Task: estimate the r²SCAN result for MgGeO3 [Pmma].
Answer: electron mass (along b) 0.31 m_e, electron mass (along c) 0.38 m_e and electron mass (along a) 0.41 m_e

Task: estimate the r²SCAN+rVV10 result for Ba4SI4 [C2/m].
Answer: mean Bader basin volume (Ba) 30.4 Å³, mean Bader basin volume (S) 37.7 Å³ and mean Bader basin volume (I) 53.4 Å³

Task: estimate the SCAN0 result for Sc_Zr (site 2 of 2) in Sr2Zr3O8 [C2/m] (1-in-6 replacement) (remark: doubtful: the k-mesh, or the interpolation on it, may be too coarse).
Answer: calculated gap between filled and empty levels 0.000 eV

Task: estimate the r²SCAN with spin–orbit coupling result for TlDyTe2 [R-3m] (remark: The undoped crystal's own electrons and holes change the coefficient by 10 μV/K or more up to 10¹⁸ per cm³ at 900 K, and the second set's often at heavier doping and lower temperature too. Those values hang on the gap, and on giving electrons and holes the same relaxation time. r2SCAN usually makes a gap too narrow. In the DFT code and without spin-orbit coupling, HSE06 gives these bands a gap of 0.95 eV).
Answer: undoped carriers of each sign (600 K) 8.7e+16 per cm³ and undoped carriers of each sign (900 K) 1.3e+18 per cm³

Q: What does r²SCAN give for YMgZnIn [F-43m]?
A: The energy of formation is -0.36 eV per atom.

Q: What does r²SCAN give for Fe3S8 [R-3]?
A: The states at the Fermi level is 0.12 per eV per atom.

Task: estimate the r²SCAN result for Y4Mg3In [R-3m].
Answer: resistivity at 300 K 48.0 μΩ cm

Q: What does r²SCAN give for Ag6Zn5Sn [P2/m]?
A: The energy of formation is 0.03 eV per atom.

Q: What does r²SCAN+rVV10 give for P42/m PdS(110) on Pm-3m SrTiO3(110)?
A: The work of separation is 0.558 J/m², the shortest distance across is 1.66 Å and the interface dipole is 1.72 eV.

Task: estimate the r²SCAN with HSE06's shift result for amorphous Zr₀.₄Y₀.₂₇Hf₀.₂₄Ti₀.₀₉O₁.₈₆₅ (remark: a learned potential made the glass).
Answer: calculated Tauc gap 4.479 eV and refractive index at 633 nm 2.115

Q: What does r²SCAN+rVV10 shifted to the HSE06 gap give for C9H16N2O6 [Cc]?
A: The refractive index at long wavelengths is 1.59, the electronic permittivity is 2.54, the refractive index at 589 nm is 1.61, the birefringence at long wavelengths is 0.083, the birefringence at 589 nm is 0.088 and the Abbe number is 65.

Task: estimate the r²SCAN result for LiHSeO3 [P212121].
Answer: powder d 0.30 pm/V, largest d with pump and harmonic polarised alike 0.41 pm/V and Miller ratio 0.066 pm/V

Q: What does LDA+U give for ordered CuSn0.5Si0.5H6 [P-1]?
A: The density of states within about 0.4 eV of the Fermi level is 0.116 states/eV per atom.

Q: What does r²SCAN give for Pt2HfO6 [Pmn21]?
A: The density is 10.81 g/cm³, the energy above competing phases is 29 meV/atom and the cohesive energy is 5.52 eV/atom.

Task: estimate the HSE result for NaSr2Cd2Sb3 [Pnma].
Answer: calculated band gap 0.73 eV

Task: estimate the r²SCAN result for V3C2N [Immm] (+1.5% equibiaxial strain in (001)).
Answer: lowest optical phonon at the zone centre (negative if imaginary) -95.75 cm⁻¹